## tetragonal Li2RbCsTe2 (P4mm)
r2SCAN+D3(BJ)-ATM results
unit cell volume (6 atoms): 200.5 Å³
volume per atom: 33.41 Å³

## orthorhombic Ga2TeS (Ima2)
PET-OMat-S (machine-learned potential) results
unit cell volume: 428.8 Å³
number of atoms in the cell: 16

## rhombohedral Li2CoTi3P6O24 (R3)
r2SCAN+U results
unit cell volume (hexagonal axes): 1319 Å³
number of atoms in the cell: 108
volume per atom: 12.21 Å³

## tetragonal GaInZrTi (P4mm)
TPSS results
unit cell volume: 74.19 Å³
number of formula units Z: 1
volume per atom: 18.55 Å³

## tetragonal In3Ag4SbO4S4 (I4mm)
DFT (r2SCAN) results
unit cell volume: 533.6 Å³
number of formula units Z: 2

## trigonal Sn4InNi2Au (P-3m1)
DFT-PBEsol results
unit cell volume (Z = 1): 162.7 Å³

## hexagonal Ni7Si4 (P-6m2)
MACE-MPA-0 (machine-learned potential) results
unit cell volume (Z = 1): 127.5 Å³

## rhombohedral HgCdTe2 (R3m)
PET-OMat-S (machine-learned potential) results
unit cell volume (hexagonal axes): 440.4 Å³
number of formula units Z: 3

## PtZn8 (I4/mmm)
MACE-MPA-0 (machine-learned potential) results
unit cell volume (Z = 2): 262.0 Å³

## In2AlP2As (I4/mmm)
PBEsol+D3(BJ) results
unit cell volume: 226.6 Å³
number of atoms in the cell: 12

## cubic AlZnAuSc (F-43m)
hybrid DFT (HSE06) results
unit cell volume (16 atoms): 272.6 Å³
volume per atom: 17.04 Å³

## rhombohedral Al2ScSiNO (R-3m)
DFT-PBEsol results
unit cell volume (hexagonal axes): 481.6 Å³
number of formula units Z: 6